compound	symmetry	functional	states at Fermi level with spin-orbit coupling [per eV per atom]
Hg2PuF4	C2/m	r²SCAN	0.52
U2N3H	C2/m, monoclinic	r²SCAN	0.55
La2Pd2Pt	Immm, orthorhombic	r²SCAN	0.51
HfIr4Zn2Ga	P4/mmm, tetragonal	r²SCAN	0.17
HfCo6Ga5	Cmmm, orthorhombic	r²SCAN	0.28
V4AuGaC2	P-6m2	r²SCAN	0.46
Re7B3	P63mc, hexagonal	r²SCAN	0.51
Hf5Au3	P4/mmm, tetragonal	r²SCAN	0.57